DFT results

Q: What does r²SCAN+rVV10 give for NiAl(110) (Pm$\bar{3}$m) with a Pt(110) (Fm$\bar{3}$m) overlayer?
A: The work of separation is 4.50 J/m², the shortest distance across is 2.57 Å and the contact potential is 0.54 eV.